First-principles data

* Sc8NiAu2 (C2/m, #12): DFT-r2SCAN scandium 3d occupation number per atom 1.9, E_F-referenced center of mass of the occupied Sc 3d partial DOS -1.36 eV, nickel 3d occupation number per atom 8.8, E_F-referenced center of mass of the occupied Ni 3d partial DOS -2.36 eV, gold 5d occupation number per atom 9.5, E_F-referenced center of mass of the occupied Au 5d partial DOS -5.34 eV
* Cs4TlNp3O12 (I4/mmm, #139): r²SCAN+U neptunium 6d occupation number per atom 1.7, band center ε_6d − E_VBM of occupied Np states -3.19 eV, neptunium 5f occupation number per atom 3.6, band center ε_5f − E_VBM of occupied Np states -1.66 eV, oxygen 2p occupation number per atom 4.6, band center ε_2p − E_VBM of occupied O states -2.04 eV